First-principles data

According to hybrid DFT (HSE06), NbCoCu4 (F-43m) has a conventional cell volume (24 atoms) of 297.6 Å³.
At the DFT (r2SCAN) level, Ba8Y4Cu12O25 (Pmmm) shows a unit cell volume (Z = 1) of 700.7 Å³ and a volume per atom of 14.30 Å³.
According to DFT (r2SCAN), Hf2ZrNbWC5 (P6_3mc) has a unit cell volume of 235.6 Å³ and a number of atoms in the cell of 20.
At the PET-MAD-S 1.6 (machine-learned potential) level, RhPdBi4 (P4/mmm) shows a conventional cell volume (6 atoms) of 156.7 Å³ and a volume per atom of 26.12 Å³.